Calculated properties

Task: estimate the PBEsol result for beta-ruthenium tetraphosphide [P1̄].
Answer: unit cell volume 229.8 Å³ and number of atoms in the cell 15

Task: estimate the r2SCAN result for cubic LiAuGa₂ [Fm3̄m].
Answer: unit cell volume 251.8 Å³ and number of atoms in the cell 16

Task: estimate the PET-OMat-S (machine-learned potential) result for tetragonal SnSiO₄ [I4̄].
Answer: volume of the unit cell 221.4 Å³ and number of formula units Z 2

Q: What does PBEsol give for U2Fe3Si [P63/mmc]?
A: The cell volume (Z = 2) is 163.2 Å³ and the volume per atom is 13.60 Å³.

Task: estimate the r2SCAN+rVV10 result for trigonal Hf₃Cd₂B₄ [P3̄m1].
Answer: unit cell volume (9 atoms) 122.3 Å³

Task: estimate the r2SCAN result for hexagonal BABF [P6̄2c].
Answer: unit cell volume (Z = 2) 193.8 Å³

Q: What does SevenNet-0+D3(BJ) (machine-learned potential) give for monoclinic C₁₂H₃₂N₂S₉ [C2]?
A: The volume of the conventional unit cell (Z = 2) is 1179 Å³.

Task: estimate the r2SCAN+rVV10 result for monoclinic Sr₃CaSiI₄ [C2/m].
Answer: volume of the conventional unit cell (36 atoms) 1422 Å³

Q: What does PBEsol0 give for Li2AgF3 [P-3m1]?
A: The unit-cell volume is 58.39 Å³ and the number of formula units Z is 1.

Q: What does r2SCAN give for tetragonal LuMnRuGe₂ [I4̄m2]?
A: The cell volume is 169.1 Å³ and the number of atoms in the cell is 10.

Q: What does r2SCAN+rVV10 give for tetragonal TlBiO₂I [P4/mmm]?
A: The unit cell volume is 215.2 Å³ and the number of atoms in the cell is 10.

Task: estimate the r2SCAN result for monoclinic Zn₆SSeTe₄ [Cm].
Answer: volume of the conventional unit cell (Z = 2) 647.9 Å³ and volume per atom 27.00 Å³

Task: estimate the r2SCAN result for monoclinic ZnInAl [Pm].
Answer: unit cell volume 121.1 Å³ and number of formula units Z 2

Task: estimate the r2SCAN result for Sn7S2SeTe4 [R3m].
Answer: volume of the conventional unit cell (hexagonal axes, Z = 3) 1249 Å³

Task: estimate the r2SCAN+rVV10 result for tetragonal SrGa₃Ge [I4mm].
Answer: volume of the unit cell (Z = 2) 211.8 Å³

Q: What does PET-OMat-S (machine-learned potential) give for trigonal CrMoSi₄C₆ [P3m1]?
A: The volume of the unit cell (12 atoms) is 132.2 Å³ and the volume per atom is 11.02 Å³.

Q: What does r2SCAN give for orthorhombic Nb₃WIr₄ [Pmmm]?
A: The volume of the conventional unit cell is 124.9 Å³, the number of atoms in the cell is 8 and the volume per atom is 15.61 Å³.

Task: estimate the LDA result for Ir6Li6Zn2SnGe [Fmm2].
Answer: conventional cell volume 852.8 Å³, number of formula units Z 4 and volume per atom 13.33 Å³

Task: estimate the PET-OMat-S (machine-learned potential) result for tetragonal TiTaRu₂Al₄ [P4mm].
Answer: unit cell volume (Z = 1) 127.2 Å³

Q: What does SCAN+rVV10 give for trigonal NaLiSrSe₂ [P3m1]?
A: The conventional cell volume (Z = 1) is 126.5 Å³ and the volume per atom is 25.30 Å³.

Q: What does PBEsol give for tetragonal Cd₄SeSPo₂ [I4̄]?
A: The unit cell volume (16 atoms) is 501.8 Å³.

Q: What does PBEsol give for orthorhombic Sn₂GePb₂ [Imm2]?
A: The cell volume (20 atoms) is 697.4 Å³.

Q: What does r2SCAN give for Hf3Ir2AuAl3 [P-62m]?
A: The unit cell volume (9 atoms) is 156.2 Å³ and the volume per atom is 17.35 Å³.

Task: estimate the PET-MAD-S 1.6 (machine-learned potential) result for cubic molybdenum phosphide [Fm3̄m].
Answer: conventional cell volume 121.5 Å³, number of formula units Z 4 and volume per atom 15.18 Å³